First-principles data

We ran r2SCAN on LuB3O6 in R3c and found that its unit-cell volume (hexagonal axes) is 656.4 Å³, its number of atoms in the cell is 60 and its volume per atom is 10.94 Å³. When Ti5NbMo4Co2 in I4/mmm is calculated with PBEsol, the unit-cell volume is 351.4 Å³, the number of formula units Z is 2 and the volume per atom is 14.64 Å³. We ran r2SCAN on Sc6BiSb3As2 in C2/m and found that its unit-cell volume (Z = 2) is 576.0 Å³. When La3MgAl2 in P-3m1 is calculated with r2SCAN, the unit-cell volume is 345.7 Å³, the number of formula units Z is 2 and the volume per atom is 28.81 Å³. When Hf3Si3P8 in Imm2 is calculated with PET-MAD-S 1.6 (machine-learned potential), the unit-cell volume is 561.6 Å³ and the number of formula units Z is 2. When Ti2Au4Ni2B in I4/mmm is calculated with r2SCAN, the unit-cell volume (Z = 2) is 266.8 Å³. We ran rigid-ion Morse (force field) on MgO in Fm-3m and found that its unit-cell volume (8 atoms) is 76.24 Å³. When MgF2 in Pa-3 is calculated with revPBE+D3(BJ), the unit-cell volume is 127.3 Å³, the number of formula units Z is 4 and the volume per atom is 10.61 Å³. We ran PBEsol on Zr4AlN3 in P6_3/mmc and found that its unit-cell volume (16 atoms) is 222.9 Å³. When NiSiP2 in P3m1 is calculated with r2SCAN+rVV10, the unit-cell volume is 66.24 Å³ and the number of formula units Z is 1. We ran Stillinger-Weber (force field) on CdHgSSe in P3m1 and found that its unit-cell volume is 105.5 Å³ and its number of formula units Z is 1. We ran LDA on ordered Ba0.5Sr0.5MgSi in P4mm and found that its unit-cell volume is 154.3 Å³, its number of atoms in the cell is 6 and its volume per atom is 25.71 Å³. We ran PBE+D3(BJ) on Pt2SSe2Te in P3m1 and found that its unit-cell volume is 120.3 Å³ and its number of formula units Z is 1. We ran r2SCAN on LuN in Fm-3m and found that its unit-cell volume is 106.6 Å³ and its number of formula units Z is 4. We ran LDA on Li2BaSnSTeSe2 in Cm and found that its unit-cell volume is 418.5 Å³ and its number of formula units Z is 2. We ran r2SCAN on Ge3MoN3 in P4/nmm and found that its unit-cell volume (14 atoms) is 227.4 Å³ and its volume per atom is 16.24 Å³. We ran MACE-MPA-0 (machine-learned potential) on ordered NiGe0.5Si0.5 in Pmc2_1 and found that its unit-cell volume is 102.9 Å³ and its number of atoms in the cell is 8. We ran LDA on MgHfF6 in Fm-3m and found that its unit-cell volume (32 atoms) is 482.1 Å³ and its volume per atom is 15.07 Å³. When Ti6C2O in P4_2/mnm is calculated with r2SCAN, the unit-cell volume (18 atoms) is 229.8 Å³ and the volume per atom is 12.77 Å³. We ran r2SCAN on Pd5InTe in P4/mmm and found that its unit-cell volume (7 atoms) is 122.8 Å³. When Al5P2As3 in R3m is calculated with PET-OMat-S (machine-learned potential), the unit-cell volume (hexagonal axes) is 673.1 Å³ and the number of formula units Z is 3. We ran r2SCAN on NbNi2Si2 in P4/mbm and found that its unit-cell volume (10 atoms) is 123.3 Å³. We ran PBE+D3(BJ) on AlGa3SeS3 in P3m1 and found that its unit-cell volume is 179.8 Å³, its number of formula units Z is 1 and its volume per atom is 22.48 Å³. We ran PET-OMat-S (machine-learned potential) on CrN2 in P6_3/mmc and found that its unit-cell volume (6 atoms) is 47.33 Å³. When Rb2Tl2SnCl6 in C2/m is calculated with r2SCAN+rVV10, the unit-cell volume is 749.5 Å³, the number of atoms in the cell is 22 and the volume per atom is 34.07 Å³. When β-NaFeO2-type ZnGeN2 is calculated with PBE, the unit-cell volume is 187.9 Å³ and the number of formula units Z is 4. When K2MgZrSe2S2 in P2/m is calculated with r2SCAN, the unit-cell volume is 197.6 Å³ and the number of atoms in the cell is 8. We ran SevenNet-0+D3(BJ) (machine-learned potential) on SiO2 in I4_1/amd and found that its unit-cell volume (Z = 4) is 102.6 Å³ and its volume per atom is 8.552 Å³. We ran PBE on Mg2MoO4Br2 in P42/mmc and found that its unit-cell volume is 762.1 Å³, its number of formula units Z is 2 and its volume per atom is 42.34 Å³. We ran r2SCAN on Mg2RhIn2 in I41/amd and found that its unit-cell volume is 422.0 Å³, its number of formula units Z is 4 and its volume per atom is 21.10 Å³. When Rb3FeO3 in C2/m is calculated with PBE+U, the unit-cell volume is 595.3 Å³ and the number of formula units Z is 4. We ran HSE06 on K3Ag2O4 in C2/m and found that its unit-cell volume (Z = 2) is 361.1 Å³.